PBEsol predicts that Si substituting for Al in Sc4Cu2GaAl in R-3m (1 in 4) has a density of states within about 0.4 eV of the Fermi level of 0.741 states/eV per atom.
r2SCAN predicts that a neutral magnesium antisite on the palladium site (site 2 of 4) in tetragonal MgZr2Pd9 in #123 (periodic cell with 24 atoms) has a density of states within about 0.4 eV of the Fermi level of 0.248 states/eV per atom.
MS-PBEl predicts that tetragonal TiV2Ge2 in #127 has a density of states within about 0.4 eV of the Fermi level of 0.510 states/eV per atom.
r2SCAN predicts that monoclinic Y2HfP3 in #12 has a density of states within about 0.4 eV of the Fermi level of 0.244 states/eV per atom.